DFT results

- Sb1.917Cr0.083S3 in Pnma, random alloy: r2SCAN+rVV10 average magnitude of the local Cr spin moment (atomic spheres) 2.74 Bohr magnetons
- SrBaTi6O13 in C2/m, monoclinic, disordered solid solution: r2SCAN+U average magnitude of the local Ti spin moment (atomic spheres) 0.17 Bohr magnetons
- Cr3.75W1.25Si3 in I4/mcm, tetragonal, disordered solid solution: r2SCAN average magnitude of the local Cr spin moment (atomic spheres) 1.75 Bohr magnetons, average magnitude of the local W spin moment (atomic spheres) 0.06 Bohr magnetons
- Gd0.25Y0.75TaO4 in C2/c, monoclinic, disordered solid solution: r2SCAN average magnitude of the local Gd spin moment (atomic spheres) 6.87 Bohr magnetons
- Sc0.75Zr2.25Fe2Si3 in Cmcm, orthorhombic, disordered solid solution: r2SCAN average magnitude of the local Fe spin moment (atomic spheres) 2.03 Bohr magnetons